First-principles data

PET-OMAD-S (machine-learned potential) predicts that cubic ordered Mo₃Si₀.₅Ge₀.₅ (Pm3̄) has a volume of the conventional unit cell of 116.4 Å³ and a number of atoms in the cell of 8.